DFT results

Formula, Space group, Method, Result
La3Rh2PdIn3, P-62m, r2SCAN meta-GGA, energy above the convex hull 6 meV/atom; cohesive energy of the solid 4.61 eV/atom; density of states at the Fermi energy 0.56 per eV per atom; bare electronic specific heat coefficient γ 11.79 mJ/(mol K²); theoretical density 8.43 g/cc
CrIr2Rh, #40, PBEsol+DMFT, electronic specific-heat coefficient γ 13.768 mJ/(mol K²)
Nb2AlMo, Fm-3m, PBEsol+DMFT, electronic specific-heat coefficient γ 13.032 mJ/(mol K²)
Mn3Fe2Si3, #193, r2SCAN meta-GGA, energy above the convex hull 0.0 meV/atom; cohesive energy of the solid 4.49 eV/atom; density of states at the Fermi energy 0.39 per eV per atom; bare electronic specific heat coefficient γ 7.36 mJ/(mol K²); theoretical density 6.15 g/cc